Computed values

1. RbPO3 (C2221): r²SCAN magnetic moment 0.00 μB/atom
2. PtVO4 (I41md, #109): r²SCAN magnetic moment 0.00 μB/atom
3. BeGa3AsTe4 (P1): r²SCAN magnetic moment 0.00 μB/atom
4. Cs2ScCrF6 (Fm-3m, #225): r²SCAN+U (remark: the magnetic order is undecided) magnetic moment 0.50 μB/atom